DFT results

TbAcFe2O6 (Pmc21) was studied in r2SCAN+U (remark: 4f moments left out), where its magnetic moment equals 0.00 μB per formula unit.